Simulation summary

| Formula | Symmetry | System | Functional | Remark | Result |
|---|---|---|---|---|---|
| NaGaO2 | Pna21 | - | ensemble Monte Carlo (on r2SCAN's valleys corrected by HSE06) | still rising where the simulation ends | maximum drift velocity of electrons 2.25 10⁷ cm/s |
| lanthanum copper oxysulfide | P4/nmm, #129 | bands: hse06, direction: fastest, kelvin: 300, field: 100, length: 50, mass: 0.2 | ensemble Monte Carlo (on r2SCAN's valleys corrected by HSE06, with an input set by hand) | with an input chosen by hand | maximum drift velocity of electrons 1.40 10⁷ cm/s; field at which electrons reach 90% of their maximum velocity 89 kV/cm; field at the electrons' peak velocity 120 kV/cm; fall of the electrons' velocity between the field of its maximum and twice that field 40 %; drift velocity of electrons at 100 kV/cm 1.34 10⁷ cm/s; mean energy of electrons at 100 kV/cm 0.096 eV |